| Compound | Symmetry | Functional | Result |
|---|---|---|---|
| CsKPaF6 | P-31c | r2SCAN meta-GGA | me* (∥ ab) 0.85 m₀; c-axis electron effective mass 0.73 m₀ |
| C7H5N3OS | P21/c | r²SCAN+rVV10 | me* (4° from [100]) 2.2 m₀; electron m* at 4° relative to the a–b plane normal 8.3 m₀; electron effective mass me* along the b direction 11 m₀ |
| FrBiF6 | R-3 | r2SCAN meta-GGA | me* (∥ ab) 1.1 m₀; c-axis electron effective mass 1.6 m₀ |
| Na2Sc2MoO6 | C2/m | r²SCAN+U | me* (6° from [101]) 2.6 m₀; electron effective mass me* along the b direction 3.0 m₀; me* (3° from [10−1]) 8.5 m₀ |
| Tl2CaFeF6 | I4/mmm | r²SCAN+U | me* (∥ ab) 0.57 m₀; c-axis electron effective mass 0.34 m₀ |
| Na4TbY3S8 | R-3m | r2SCAN meta-GGA | me* (∥ ab) 0.51 m₀; c-axis electron effective mass 0.73 m₀ |
| CsScUS5 | Cmcm | r²SCAN+rVV10 | effective mass of electrons along the crystallographic a axis 6.3 m₀; c-axis electron effective mass 17 m₀ |
| LaScMoO6 | P312 | r2SCAN meta-GGA | me* (∥ ab) 5.3 m₀; c-axis electron effective mass 2.0 m₀ |
| C18H10FeN4 | P-1 | r²SCAN+rVV10 | electron effective mass at 20° from the c axis 17 m₀; me* (12° from [1−10]) 26 m₀ |
| CsMgCd3As3 | Pmm2 | r²SCAN+rVV10 | electron effective mass me* along the b direction 0.14 m₀; effective mass of electrons along the crystallographic a axis 0.17 m₀; c-axis electron effective mass 0.17 m₀ |
| Na5TlF6 | C2/m | r2SCAN meta-GGA | electron effective mass at 13° from the c axis 0.69 m₀; electron effective mass me* along the b direction 0.84 m₀; electron mass in a direction 13° away from the perpendicular to the b–c plane 0.93 m₀ |
| CoCm2(SO4)2(TeO3)2 | P-1 | r²SCAN+U | me* (2° from [100]) 10 m₀ |
| TbZn2PN4 | I-42m | r2SCAN meta-GGA | me* (∥ ab) 0.31 m₀; c-axis electron effective mass 0.36 m₀ |
| beta-Er2Si2O7 | - | r2SCAN meta-GGA | me* (6° from [10−1]) 0.48 m₀; me* (15° from [101]) 0.52 m₀; electron effective mass me* along the b direction 0.54 m₀ |
| Sr4Nb2O9 | P1 | r2SCAN meta-GGA | electron effective mass at 7° from the normal to the ac plane 1.4 m₀; me* (4° from [100]) 2.9 m₀; electron m* at 4° relative to the a–b plane normal 7.1 m₀ |
| AgBiSnS3 | P21/m | r²SCAN+rVV10 | me* (3° from [10−1]) 0.24 m₀; electron effective mass me* along the b direction 0.43 m₀; me* (5° from [101]) 0.77 m₀ |
| Sr2DyBiO6 | R-3 | r2SCAN meta-GGA | me* (∥ ab) 0.59 m₀; c-axis electron effective mass 0.63 m₀ |
| Na2Mn(CO3)2 | R-3 | r²SCAN+U | me* (∥ ab) 1.0 m₀; c-axis electron effective mass 1.3 m₀ |
| Cs2RbNbBr8 | P2/m | r²SCAN+rVV10 | effective mass of electrons along the crystallographic a axis 1.4 m₀; effective electron mass along c* 22 m₀; electron effective mass me* along the b direction 33 m₀ |
| C13H8ClF2NO | P-1 | r²SCAN+rVV10 | c-axis electron effective mass 1.4 m₀; electron effective mass at 17° from the normal to the ac plane 15 m₀; me* (18° from [100]) 31 m₀ |
| RaBe2P2 | I4/mmm | r2SCAN meta-GGA | me* (∥ ab) 0.37 m₀; c-axis electron effective mass 1.5 m₀ |
| Ba2SrF6 | Immm | r2SCAN meta-GGA | effective mass of electrons along the crystallographic a axis 0.52 m₀; c-axis electron effective mass 0.52 m₀; electron effective mass me* along the b direction 0.54 m₀ |
| C14H10MnN6Ni | C2/m | r²SCAN+rVV10 | electron effective mass me* along the b direction 1.9 m₀; electron effective mass at 7° from the c axis 2.1 m₀; electron mass in a direction 7° away from the perpendicular to the b–c plane 9.4 m₀ |
| SrCl2·6H2O | P321 | r²SCAN+rVV10 | me* (∥ ab) 0.47 m₀; c-axis electron effective mass 0.47 m₀ |